B4CaIr4Y in F222; r2SCAN; magnetic moment: 0.00 μB/formula unit